| compound | symmetry | functional | remark | out-of-plane (c-axis) hole mobility at 300 K [cm2/V·s] |
|---|---|---|---|---|
| ordered In0.5Sc0.5N | P3m1 | PBEsol on HSE06 bands + spin-orbit coupling | doubtful | 0.236 |